DFT results

According to r²SCAN, LiFe4P (I422, #97) has a unit-cell volume (Z = 2) of 135.7 Å³ and a volume per atom of 11.31 Å³.

According to MACE-MPA-0 (machine-learned potential), TiO2 (P63/mmc, #194) has a unit-cell volume of 298.7 Å³, a number of formula units Z of 4 and a volume per atom of 24.89 Å³.